monoclinic FrPuSbO6 (C2/m) / r²SCAN / unit-cell volume: 617.4 Å³ / number of atoms in the cell: 36
monoclinic C10H10Br2O2 (Cc) / rVV10 / unit-cell volume (96 atoms): 1038 Å³
rhombohedral TlAlO2 (R32) / HSE06 / unit-cell volume (hexagonal axes, Z = 6): 359.8 Å³
hexagonal Ti2Fe2GaC3 (P63/mmc) / GGA-PBEsol / unit-cell volume: 162.1 Å³ / number of formula units Z: 2
Nb3IrB3 (Cmcm) / GGA-PBE / unit-cell volume: 335.2 Å³ / number of formula units Z: 4 / volume per atom: 11.97 Å³
trigonal ordered Ge0.75Si0.25C (P3m1) / rev-vdW-DF2 / unit-cell volume (8 atoms): 132.9 Å³
rhombohedral NiPt2Cu4 (R3m) / EAM (force field) / unit-cell volume (hexagonal axes, Z = 3): 267.1 Å³
orthorhombic CClF3 (Cmc21) / optB88-vdW / unit-cell volume (20 atoms): 290.7 Å³
monoclinic HgAlGaSe2Te2 (C2) / r²SCAN / unit-cell volume: 414.6 Å³ / number of atoms in the cell: 14
Au3TeO3F3 (R3) / GGA-PBEsol / unit-cell volume (hexagonal axes): 497.8 Å³ / number of atoms in the cell: 30
monoclinic W18O49 / optB86b-vdW / unit-cell volume: 892.4 Å³ / number of formula units Z: 1
Ga4Al2PSb4As (P1) / HSE06 / unit-cell volume: 315.9 Å³ / number of atoms in the cell: 12
tetragonal Sc5RuAu4 (P4/mmm) / SCAN+rVV10 / unit-cell volume: 181.9 Å³ / number of atoms in the cell: 10
orthorhombic TbIrGa (Pnma) / r²SCAN / unit-cell volume (12 atoms): 227.6 Å³
Sr4Bi2O (I4/mmm) / r2SCAN+rVV10 / unit-cell volume: 436.1 Å³ / number of atoms in the cell: 14
orthorhombic MgGe (Pnma) / r²SCAN / unit-cell volume (8 atoms): 159.5 Å³
trigonal SrAlSnH (P3m1) / r²SCAN / unit-cell volume: 89.64 Å³ / number of formula units Z: 1
tetragonal Sr3Ga2S6 (I4/mmm) / GGA-PBEsol / unit-cell volume: 513.0 Å³ / number of formula units Z: 2
HfP2S6 (Fdd2) / r²SCAN / unit-cell volume (72 atoms): 1997 Å³ / volume per atom: 27.74 Å³
orthorhombic ordered Mg0.8Zn0.2Se (Cmc21) / r²SCAN / unit-cell volume: 1020 Å³ / number of atoms in the cell: 40 / volume per atom: 25.49 Å³
tetragonal NaLi3(NH2)4 (I-4) / r²SCAN / unit-cell volume: 286.1 Å³ / number of atoms in the cell: 32 / volume per atom: 8.940 Å³
Zr2Sn3S6Se4 (P3m1) / r2SCAN+D3(BJ) / unit-cell volume: 360.4 Å³ / number of formula units Z: 1 / volume per atom: 24.03 Å³
HfZr3Mn8 (P3m1) / PET-OMat-S (machine-learned potential) / unit-cell volume: 171.2 Å³ / number of formula units Z: 1
cubic LiHfCoGe (F-43m) / r²SCAN / unit-cell volume (Z = 4): 214.1 Å³